orthorhombic IrFeSr4O8 (Cmmm, no. 65) by DFT-r2SCAN → average volume per atom 13.8 A^3/atom
monoclinic Nb2Ag3K3S8 (C2/c, no. 15) by r2SCAN+rVV10 → mean net atomic charge of K from Bader analysis 0.85 e, mean net atomic charge of Ag from Bader analysis 0.34 e, mean net atomic charge of Nb from Bader analysis 1.85 e, mean net atomic charge of S from Bader analysis -0.91 e
trigonal AlYSc2N4 (P3m1, no. 156) by DD-PBE0 → calculated band gap 2.92 eV
(10-10)-oriented hexagonal Zn6Pd3La2 surface (P-62m, no. 189), film thickness 19.8 Å by DFT-r2SCAN → density of states within about 0.2 eV of the Fermi energy 0.480 states/eV per atom
tetragonal SnCrBiO6 (P4_2nm, no. 102) by r2SCAN+U → Bader volume averaged over Bi sites 12.5 Å^3, Bader volume averaged over Cr sites 7.8 Å^3, Bader volume averaged over Sn sites 9.9 Å^3, Bader volume averaged over O sites 12.8 Å^3
trigonal Zn2HgMg3Te6 (P3m1, no. 156), V_Te^{×} center (site 3 of 6), 36-atom supercell by DFT-r2SCAN → mean outward relaxation of the nearest neighbours around the defect -0.478 angstrom, maximum displacement of a host atom from its unrelaxed position 0.854 angstrom
monoclinic InPt2Pd3 (P2_1/m, no. 11) by DFT-r2SCAN → unscreened Drude ħω_p 4.42 eV, minimum unscreened plasma energy over polarizations 4.14 eV, −ε_1/ε_2 at 633 nm 0.59, solar absorptance of an opaque sample 31 %, daylight transmission at 10 nm thickness 24 %, spectral width of the indefinite-permittivity range 0.00 eV
cubic Rb2AgCmBr6 (Fm-3m, no. 225) by r2SCAN+rVV10 → average volume per atom 35.2 A^3/atom
tetragonal AlN (aluminium nitride) (P4_2/mnm, no. 136) by DFT-r2SCAN → in-plane (ab) electron effective mass 0.35 m0, m_e* along c 0.37 m0
monoclinic NiTa2P (P2_1/m, no. 11) by DFT-r2SCAN → single-crystal elastic constant C46 -18.2 GPa
triclinic Ba2MnAs2O8 (P-1, no. 2) by r2SCAN+U → AFM ordering temperature (T_N) 1.6 K, molecular-field ordering temperature 7.1 K, T_CW -7.5 K, bandwidth of the spin-wave dispersion 0.75 meV, maximum spin wave speed c_max 0.59 km s⁻¹, spin-wave velocity along the slowest direction 0.04 km s⁻¹
RuNi2Al3 (P-3m1), Ge substituting for Al (next to 6 Ni and 2 Ru), 1 in 18 by DFT-r2SCAN → lattice parameter a 4.106 angstrom, lattice constant c 5.058 angstrom, ⟨d⟩ from the doped site to its 8 NNs 2.503 angstrom, relative change in volume per atom 0.173 %
trigonal Al3CoNi2 (P3m1, no. 156) by r2SCAN+rVV10 → enthalpy of formation -0.18 eV atom⁻¹
tetragonal Sn2Cs3I2Cl5 (I4/mmm, no. 139) by r2SCAN+rVV10 shifted to the HSE06 gap → n_∞ 2.11, optical permittivity ε_opt 4.47, real part of the complex refractive index at 589 nm 2.30, zero-frequency electronic birefringence Δn(0) 0.016, Δn at 589 nm 0.061, absorption threshold for vertical transitions at α = 1 μm⁻¹ 1.79 eV
zinc-blende BP (F-43m), S on P's site by r2SCAN with HSE06 band edges (remark: further charges may be stable) → transition level ε(0/+1) measured from the VBM 1.91 eV, transition level ε(0/+1) measured down from the CBM 0.05 eV
rhombohedral SnGaCu (R-3m, no. 166), 119Sn Mössbauer parameters by DFT-r2SCAN → isomer shift (IS) at the Sn site relative to CaSnO3 or SnO2 2.18 mm/s, Sn quadrupole splitting -0.54 mm/s, EFG tensor eigenvalue V_zz for Sn 6.46 ×10²¹ V/m², η of the EFG at Sn 0.00